DFT results

CaB4S7 in Pmn21, Ca vacancy by r²SCAN with HSE06 band edges => free-to-bound emission linewidth at 300 K (electron capture in charge state -1) 0.35 eV